Simulation summary

C40 VSi2 (P6222) was studied in HSE12s, where its density of states within about 0.2 eV of the Fermi level equals 0.375 states/eV per atom.
Within r²SCAN+rVV10, Ga2TeSe2 (Cc) (at 600 K) is found to have a frequency below which heat is carried in 100 nm grains (50%) of 34 cm-1 and a frequency below which heat is carried in 100 nm grains (90%) of 87 cm-1.
Within r2SCAN, Pt5Zn2Ge (Pbam) is found to have a permittivity at 633 nm (ε1) of -12 and a permittivity at 633 nm (ε2) of 26.
Ag1 Ba2 Cl1 O2 (R-3m) was studied in r²SCAN+rVV10, where its mean Bader charge (Ag) equals 0.34 e, its mean Bader charge (Ba) equals 1.54 e, its mean Bader charge (O) equals -1.29 e and its mean Bader charge (Cl) equals -0.83 e.
Zr4NiP (P4/mcc) was studied in r2SCAN, where its lattice constant a equals 6.449 Å, its lattice constant c equals 5.352 Å, its density equals 6.782 g/cm³, its mean distance to the nearest neighbour equals 2.729 Å and its shortest distance between two atoms equals 2.676 Å.
Br2 Cl4 Ti1 Tl2 (C2/m) was studied in HSE06, where its theoretical band gap equals 2.62 eV.
Within r²SCAN+rVV10, Ir2 La6 Se1 Te3 (C2/m) is found to have an elastic constant (C46) of -1.2 GPa.
Within r2SCAN, CsC4O2N2H3S (C2/m) is found to have a hole mass (along a) of 1.9 m_e, a hole mass (normal to the ab plane) of 2.5 m_e and a hole mass (along b) of 14 m_e.
NaUSn2S6 (R3) was studied in r²SCAN+rVV10, where its magnetisation equals 0.047 T.
S4 Sr3 Zn1 (P4/mmm) was studied in PBEsol, where its formation energy equals -1.65 eV/atom.
Ag1 Nb2 (Fmmm) was studied in r2SCAN, where its elastic constant (C11) equals 198 GPa, its elastic constant (C12) equals 125 GPa, its elastic constant (C13) equals 125 GPa, its elastic constant (C22) equals 224 GPa, its elastic constant (C23) equals 88.6 GPa and its elastic constant (C33) equals 237 GPa.
Ba2 S4 Si1 (P21/m) (in the Sr2SiS4 lattice) was studied in SevenNet-l3i5 (machine-learned potential), where its lowest optical phonon at the zone centre (negative if imaginary) equals 55.51 cm⁻¹.
Within r²SCAN+rVV10, C5H4Br2S4 (P21/c) is found to have a band centre from the valence band top (filled shells, Br 4p) of -2.61 eV.
Within r²SCAN+rVV10 with HSE06 band edges, platinum-site nickel (Ni_Pt) in Cl6 Pt1 Rb2 (Fm-3m) (at the defect's most favorable μ limit) (remark: further charges may be stable) is found to have a formation energy with Fermi level at valence band top (charge 0) of 1.75 eV, a formation energy with Fermi level at valence band top (charge -1) of 3.93 eV and a formation energy with Fermi level at valence band top (charge -2) of 7.02 eV.
Within r²SCAN with HSE06 band edges, Ga on In's site in In7GaO12 (C2/c) (site 4a at 0 0 0, in the growth that favours it most) is found to have a formation energy with Fermi level at valence band top (charge 0) of 0.38 eV.
As1 O2 (P-1) (temperature: 300 K) was studied in r²SCAN+rVV10, where its cubic forces at classical thermal displacements percent of harmonic equals 13, its four phonon percent of heat carrying phonons scattering equals 13 and its tunnelling percent of conductivity equals 3.